DFT results

[r2SCAN+rVV10] Na2SnAs2 (sodium tin arsenide) (space group Pna21): volume of the unit cell (Z = 4) = 535.8 Å³
[DFT-PBEsol] LiH (space group P63/mmc) (remark: doubtful): volume of the unit cell = 36.48 Å³, number of atoms in the cell = 4
[DFT (r2SCAN)] Ag2BiScS4 (silver bismuth scandium sulfide) (space group P2/m): unit-cell volume = 167.4 Å³, number of formula units Z = 1
[DFT-PBEsol] LuScNi2Sb2 (space group R3m): unit cell volume (hexagonal axes) = 342.5 Å³, number of formula units Z = 3
[DFT (r2SCAN)] potassium tetrafluoroargentate(II) (K2AgF4) (space group I4/mmm): volume of the conventional unit cell (Z = 2) = 244.7 Å³
[DFT (r2SCAN)] NaAgO2 (sodium silver oxide) (space group C2/m): conventional cell volume (8 atoms) = 102.8 Å³
[DFT (r2SCAN)] BiVO4 (space group Pbcn): cell volume (Z = 4) = 319.2 Å³, volume per atom = 13.30 Å³
[r2SCAN+rVV10] K2ZrSi3O9 (space group P63/m): volume of the unit cell (30 atoms) = 419.4 Å³, volume per atom = 13.98 Å³
[DFT (r2SCAN)] U2Ru12Si7 (uranium ruthenium silicide) (space group P-6): unit-cell volume = 307.7 Å³, number of atoms in the cell = 21
[PBE+D3(BJ)] MgN2 (magnesium nitride) (space group I4/mmm): volume of the unit cell (6 atoms) = 58.22 Å³, volume per atom = 9.703 Å³
[WC] zinc-blende cadmium(II) selenide (space group F-43m): volume of the unit cell = 222.9 Å³, number of formula units Z = 4, volume per atom = 27.86 Å³
[PET-OMat-S+D3(BJ) (machine-learned potential)] SnSSe (space group Pccm): volume of the unit cell (Z = 4) = 362.1 Å³, volume per atom = 30.17 Å³
[r2SCAN+rVV10] In4Ga3O9(AsO4) (space group R-3): volume of the unit cell (hexagonal axes) = 1488 Å³, number of atoms in the cell = 126
[SevenNet-l3i5 (machine-learned potential)] dicopper selenide (Cu2Se) (space group Cmcm): unit-cell volume = 221.4 Å³, number of formula units Z = 4
[DFT (r2SCAN)] intermetallic Ba3Cu2Ga (space group C2/m): cell volume (Z = 12) = 2712 Å³
[PET-MAD-S 1.6 (machine-learned potential)] K2Au2TiTe4 (potassium gold titanium telluride) (space group C222): unit-cell volume (Z = 2) = 561.7 Å³, volume per atom = 31.21 Å³